## rhombohedral NaLuSe2 in R-3m
r²SCAN with spin–orbit coupling results
SO split-off energy: 0.43 eV
valence-band spin-splitting energy: 0.00 meV
valence-band linear Rashba/Dresselhaus spin-splitting coefficient: 0.00 eV Å
conduction band spin-splitting energy: 0.00 meV
conduction-band spin-splitting coefficient α: 0.00 eV Å